First-principles data

With PBEsol, we obtain for the (110) surface of HfZr3NbN5 (space group I4mm) (6.8 Å film) (remark: doubtful: the cells may differ in a second way, such as a distortion that only some of them made, so their differences needn't come from the stated change) a mean density of states in a window of roughly ±0.2 eV centred on E_F of 0.362 states/eV per atom.
Calculations on a hexagonal SrIn2P2(0001)/trigonal La2O3(0001) stack with r²SCAN+rVV10 with HSE06 band edges yield a valence band discontinuity ΔE_v (positive if higher in SrIn2P2) of 2.47 eV and a conduction band discontinuity ΔE_c (positive if higher in SrIn2P2) of -1.81 eV.